Calculated properties

K2SnAs2S6 [P-3], holes by r²SCAN + spin-orbit coupling -> Seebeck coefficient α for a doping density of 1e+18/cm³ at 900 K 786 μV/K, Seebeck coefficient α for a doping density of 1e+19/cm³ at 900 K 596 μV/K, Seebeck coefficient α for a doping density of 1e+20/cm³ at 900 K 398 μV/K, Seebeck coefficient α for a doping density of 1e+21/cm³ at 900 K 198 μV/K
SrSnF4 [P4/nmm, no. 129], hole carriers by HSE06 + spin-orbit coupling -> Seebeck coefficient α for a doping density of 1e+18/cm³ at 900 K 821 μV/K, Seebeck coefficient α for a doping density of 1e+19/cm³ at 900 K 623 μV/K, Seebeck coefficient α for a doping density of 1e+20/cm³ at 900 K 424 μV/K, Seebeck coefficient α for a doping density of 1e+21/cm³ at 900 K 224 μV/K
Ba2SrSc2O6 [I4/mmm, no. 139], hole carriers by r²SCAN + spin-orbit coupling -> Seebeck coefficient α for a doping density of 1e+18/cm³ at 900 K 701 μV/K, Seebeck coefficient α for a doping density of 1e+19/cm³ at 900 K 503 μV/K, Seebeck coefficient α for a doping density of 1e+20/cm³ at 900 K 308 μV/K, Seebeck coefficient α for a doping density of 1e+21/cm³ at 900 K 144 μV/K
K2ZrO3 [Pnma, no. 62], n-type conduction by HSE06 + spin-orbit coupling -> Seebeck coefficient α for a doping density of 1e+18/cm³ at 900 K -557 μV/K, Seebeck coefficient α for a doping density of 1e+19/cm³ at 900 K -360 μV/K, Seebeck coefficient α for a doping density of 1e+20/cm³ at 900 K -175 μV/K
monoclinic K2TeCl6, hole carriers by r²SCAN + spin-orbit coupling -> Seebeck coefficient α for a doping density of 1e+18/cm³ at 900 K 767 μV/K, Seebeck coefficient α for a doping density of 1e+19/cm³ at 900 K 568 μV/K, Seebeck coefficient α for a doping density of 1e+20/cm³ at 900 K 370 μV/K, Seebeck coefficient α for a doping density of 1e+21/cm³ at 900 K 168 μV/K
SrZnO2 [Pnma, no. 62], hole carriers by HSE06 + spin-orbit coupling -> Seebeck coefficient α for a doping density of 1e+18/cm³ at 900 K 802 μV/K, Seebeck coefficient α for a doping density of 1e+19/cm³ at 900 K 603 μV/K, Seebeck coefficient α for a doping density of 1e+20/cm³ at 900 K 405 μV/K, Seebeck coefficient α for a doping density of 1e+21/cm³ at 900 K 211 μV/K
LuAgSi [P-62m, no. 189], n-type conduction by r²SCAN + spin-orbit coupling (remark: The undoped crystal's own electrons and holes change the coefficient by 10 μV/K or more up to 10²⁰ per cm³ at 300 K, up to 10²¹ at 600 K and up to 10²¹ at 900 K, and the second set's often at heavier doping and lower temperature too. Those values hang on the overlap, and on giving electrons and holes the same relaxation time. r2SCAN can close a real gap. HSE06 gives these bands no gap) -> Seebeck coefficient α for a doping density of 1e+18/cm³ at 900 K -3 μV/K, Seebeck coefficient α for a doping density of 1e+19/cm³ at 900 K -3 μV/K, Seebeck coefficient α for a doping density of 1e+20/cm³ at 900 K -7 μV/K, Seebeck coefficient α for a doping density of 1e+21/cm³ at 900 K -28 μV/K
SrHI [P4/nmm, no. 129], hole carriers by r²SCAN + spin-orbit coupling -> Seebeck coefficient α for a doping density of 1e+18/cm³ at 900 K 623 μV/K, Seebeck coefficient α for a doping density of 1e+19/cm³ at 900 K 426 μV/K, Seebeck coefficient α for a doping density of 1e+20/cm³ at 900 K 237 μV/K, Seebeck coefficient α for a doping density of 1e+21/cm³ at 900 K 100 μV/K
Zn3BeSe4 [I-42m, no. 121], n-type conduction by r²SCAN + spin-orbit coupling -> Seebeck coefficient α for a doping density of 1e+18/cm³ at 900 K -408 μV/K, Seebeck coefficient α for a doping density of 1e+19/cm³ at 900 K -218 μV/K, Seebeck coefficient α for a doping density of 1e+20/cm³ at 900 K -82 μV/K
BaAgF5 [P-1, no. 2], n-type conduction by HSE06 + spin-orbit coupling (remark: The electrons are so heavy that they may hop rather than move in bands, which the calculation assumes) -> Seebeck coefficient α for a doping density of 1e+18/cm³ at 900 K -839 μV/K, Seebeck coefficient α for a doping density of 1e+19/cm³ at 900 K -641 μV/K, Seebeck coefficient α for a doping density of 1e+20/cm³ at 900 K -442 μV/K, Seebeck coefficient α for a doping density of 1e+21/cm³ at 900 K -241 μV/K
Ag2CdGeTe2Se2 [C2, no. 5], hole carriers by HSE06 + spin-orbit coupling -> Seebeck coefficient α for a doping density of 1e+18/cm³ at 900 K 254 μV/K, Seebeck coefficient α for a doping density of 1e+19/cm³ at 900 K 453 μV/K, Seebeck coefficient α for a doping density of 1e+20/cm³ at 900 K 274 μV/K, Seebeck coefficient α for a doping density of 1e+21/cm³ at 900 K 127 μV/K
ordered Hf0.5Zr0.5GeO4 [I-4m2, no. 119], hole carriers by r²SCAN + spin-orbit coupling -> Seebeck coefficient α for a doping density of 1e+18/cm³ at 900 K 858 μV/K, Seebeck coefficient α for a doping density of 1e+19/cm³ at 900 K 660 μV/K, Seebeck coefficient α for a doping density of 1e+20/cm³ at 900 K 462 μV/K, Seebeck coefficient α for a doping density of 1e+21/cm³ at 900 K 266 μV/K
Zn4BeS5 [I-4m2], electrons by r²SCAN + spin-orbit coupling -> Seebeck coefficient α for a doping density of 1e+18/cm³ at 900 K -464 μV/K, Seebeck coefficient α for a doping density of 1e+19/cm³ at 900 K -272 μV/K, Seebeck coefficient α for a doping density of 1e+20/cm³ at 900 K -123 μV/K
CaAlSiN3 [P21, no. 4], hole carriers by r²SCAN + spin-orbit coupling -> Seebeck coefficient α for a doping density of 1e+18/cm³ at 900 K 776 μV/K, Seebeck coefficient α for a doping density of 1e+19/cm³ at 900 K 577 μV/K, Seebeck coefficient α for a doping density of 1e+20/cm³ at 900 K 380 μV/K, Seebeck coefficient α for a doping density of 1e+21/cm³ at 900 K 190 μV/K
Bi2WO6 [Cmc21, no. 36], n-type conduction by r²SCAN + spin-orbit coupling -> Seebeck coefficient α for a doping density of 1e+18/cm³ at 900 K -646 μV/K, Seebeck coefficient α for a doping density of 1e+19/cm³ at 900 K -448 μV/K, Seebeck coefficient α for a doping density of 1e+20/cm³ at 900 K -252 μV/K
Sr2SnTe3 [Immm, no. 71], hole carriers by r²SCAN + spin-orbit coupling (remark: The undoped crystal's own electrons and holes change the coefficient by 10 μV/K or more up to 10¹⁸ per cm³ at 900 K, and the second set's often at heavier doping and lower temperature too. Those values hang on the gap, and on giving electrons and holes the same relaxation time. r2SCAN usually makes a gap too narrow. HSE06 gives these bands a gap of 1.56 eV) -> Seebeck coefficient α for a doping density of 1e+18/cm³ at 900 K 687 μV/K, Seebeck coefficient α for a doping density of 1e+19/cm³ at 900 K 504 μV/K, Seebeck coefficient α for a doping density of 1e+20/cm³ at 900 K 305 μV/K, Seebeck coefficient α for a doping density of 1e+21/cm³ at 900 K 101 μV/K
Mg2AsN3 [Cmc21], holes by HSE06 + spin-orbit coupling -> Seebeck coefficient α for a doping density of 1e+18/cm³ at 900 K 798 μV/K, Seebeck coefficient α for a doping density of 1e+19/cm³ at 900 K 600 μV/K, Seebeck coefficient α for a doping density of 1e+20/cm³ at 900 K 402 μV/K, Seebeck coefficient α for a doping density of 1e+21/cm³ at 900 K 212 μV/K
ordered Ba0.8Sr0.2F2 [I4/m, no. 87], n-type conduction by HSE06 + spin-orbit coupling -> Seebeck coefficient α for a doping density of 1e+18/cm³ at 900 K -553 μV/K, Seebeck coefficient α for a doping density of 1e+19/cm³ at 900 K -356 μV/K, Seebeck coefficient α for a doping density of 1e+20/cm³ at 900 K -172 μV/K, Seebeck coefficient α for a doping density of 1e+21/cm³ at 900 K -62 μV/K
scotlandite (PbSO3), n-type conduction by HSE06 + spin-orbit coupling -> Seebeck coefficient α for a doping density of 1e+18/cm³ at 900 K -752 μV/K, Seebeck coefficient α for a doping density of 1e+19/cm³ at 900 K -554 μV/K, Seebeck coefficient α for a doping density of 1e+20/cm³ at 900 K -358 μV/K, Seebeck coefficient α for a doping density of 1e+21/cm³ at 900 K -177 μV/K
Bi3O5 [P-1, no. 2], n-type conduction by HSE06 + spin-orbit coupling -> Seebeck coefficient α for a doping density of 1e+18/cm³ at 900 K -747 μV/K, Seebeck coefficient α for a doping density of 1e+19/cm³ at 900 K -548 μV/K, Seebeck coefficient α for a doping density of 1e+20/cm³ at 900 K -350 μV/K, Seebeck coefficient α for a doping density of 1e+21/cm³ at 900 K -152 μV/K
tetragonal BaO2, n-type conduction by HSE06 + spin-orbit coupling -> Seebeck coefficient α for a doping density of 1e+18/cm³ at 900 K -580 μV/K, Seebeck coefficient α for a doping density of 1e+19/cm³ at 900 K -382 μV/K, Seebeck coefficient α for a doping density of 1e+20/cm³ at 900 K -194 μV/K
MgGa2GeN4 [I-42m, no. 121], hole carriers by HSE06 + spin-orbit coupling -> Seebeck coefficient α for a doping density of 1e+18/cm³ at 900 K 798 μV/K, Seebeck coefficient α for a doping density of 1e+19/cm³ at 900 K 600 μV/K, Seebeck coefficient α for a doping density of 1e+20/cm³ at 900 K 403 μV/K, Seebeck coefficient α for a doping density of 1e+21/cm³ at 900 K 214 μV/K
NaSr3TaO6 [R-3c], holes by r²SCAN + spin-orbit coupling -> Seebeck coefficient α for a doping density of 1e+18/cm³ at 900 K 863 μV/K, Seebeck coefficient α for a doping density of 1e+19/cm³ at 900 K 664 μV/K, Seebeck coefficient α for a doping density of 1e+20/cm³ at 900 K 466 μV/K, Seebeck coefficient α for a doping density of 1e+21/cm³ at 900 K 270 μV/K
BaSrGaGeN [P21/m, no. 11], n-type conduction by r²SCAN + spin-orbit coupling (remark: The undoped crystal's own electrons and holes change the coefficient by 10 μV/K or more up to 10¹⁹ per cm³ at 300 K, up to 10²⁰ at 600 K and up to 10²⁰ at 900 K, and the second set's often at heavier doping and lower temperature too. Those values, of which some even have their sign reversed, hang on the gap, and on giving electrons and holes the same relaxation time. r2SCAN usually makes a gap too narrow. HSE06 gives these bands a gap of 0.37 eV) -> Seebeck coefficient α for a doping density of 1e+18/cm³ at 900 K 70 μV/K, Seebeck coefficient α for a doping density of 1e+19/cm³ at 900 K 56 μV/K, Seebeck coefficient α for a doping density of 1e+20/cm³ at 900 K -76 μV/K, Seebeck coefficient α for a doping density of 1e+21/cm³ at 900 K -82 μV/K
Bi2O(SO4)2 [P-1, no. 2], n-type conduction by r²SCAN + spin-orbit coupling (remark: The electrons are so heavy that they may hop rather than move in bands, which the calculation assumes) -> Seebeck coefficient α for a doping density of 1e+18/cm³ at 900 K -710 μV/K, Seebeck coefficient α for a doping density of 1e+19/cm³ at 900 K -512 μV/K, Seebeck coefficient α for a doping density of 1e+20/cm³ at 900 K -312 μV/K, Seebeck coefficient α for a doping density of 1e+21/cm³ at 900 K -104 μV/K
Ba4Sn2O [P21/m], holes by r²SCAN + spin-orbit coupling (remark: The undoped crystal's own electrons and holes change the coefficient by 10 μV/K or more up to 10²⁰ per cm³ at 300 K, up to 10²⁰ at 600 K and up to 10²⁰ at 900 K, and the second set's often at heavier doping and lower temperature too. Those values, of which some even have their sign reversed, hang on the overlap, and on giving electrons and holes the same relaxation time. r2SCAN can close a real gap. HSE06 gives these bands no gap) -> Seebeck coefficient α for a doping density of 1e+18/cm³ at 900 K -22 μV/K, Seebeck coefficient α for a doping density of 1e+19/cm³ at 900 K -20 μV/K, Seebeck coefficient α for a doping density of 1e+20/cm³ at 900 K -2 μV/K, Seebeck coefficient α for a doping density of 1e+21/cm³ at 900 K 33 μV/K
ZnInAlTe3Se [P1, no. 1], hole carriers by HSE06 + spin-orbit coupling -> Seebeck coefficient α for a doping density of 1e+18/cm³ at 900 K 628 μV/K, Seebeck coefficient α for a doping density of 1e+19/cm³ at 900 K 432 μV/K, Seebeck coefficient α for a doping density of 1e+20/cm³ at 900 K 254 μV/K, Seebeck coefficient α for a doping density of 1e+21/cm³ at 900 K 120 μV/K
Lu3ScO6 [R-3], electrons by r²SCAN + spin-orbit coupling -> Seebeck coefficient α for a doping density of 1e+18/cm³ at 900 K -547 μV/K, Seebeck coefficient α for a doping density of 1e+19/cm³ at 900 K -350 μV/K, Seebeck coefficient α for a doping density of 1e+20/cm³ at 900 K -166 μV/K, Seebeck coefficient α for a doping density of 1e+21/cm³ at 900 K -45 μV/K
CaYAlO4 [I4mm, no. 107], hole carriers by HSE06 + spin-orbit coupling -> Seebeck coefficient α for a doping density of 1e+18/cm³ at 900 K 752 μV/K, Seebeck coefficient α for a doping density of 1e+19/cm³ at 900 K 554 μV/K, Seebeck coefficient α for a doping density of 1e+20/cm³ at 900 K 359 μV/K, Seebeck coefficient α for a doping density of 1e+21/cm³ at 900 K 187 μV/K
Zn2BeO3 [Imm2, no. 44], n-type conduction by r²SCAN + spin-orbit coupling -> Seebeck coefficient α for a doping density of 1e+18/cm³ at 900 K -490 μV/K, Seebeck coefficient α for a doping density of 1e+19/cm³ at 900 K -295 μV/K, Seebeck coefficient α for a doping density of 1e+20/cm³ at 900 K -124 μV/K
SrBiF5 [C2/c, no. 15], n-type conduction by r²SCAN + spin-orbit coupling -> Seebeck coefficient α for a doping density of 1e+18/cm³ at 900 K -806 μV/K, Seebeck coefficient α for a doping density of 1e+19/cm³ at 900 K -608 μV/K, Seebeck coefficient α for a doping density of 1e+20/cm³ at 900 K -409 μV/K, Seebeck coefficient α for a doping density of 1e+21/cm³ at 900 K -213 μV/K
Sr2LaGaO5 [Fmmm, no. 69], hole carriers by r²SCAN + spin-orbit coupling -> Seebeck coefficient α for a doping density of 1e+18/cm³ at 900 K 768 μV/K, Seebeck coefficient α for a doping density of 1e+19/cm³ at 900 K 570 μV/K, Seebeck coefficient α for a doping density of 1e+20/cm³ at 900 K 373 μV/K, Seebeck coefficient α for a doping density of 1e+21/cm³ at 900 K 188 μV/K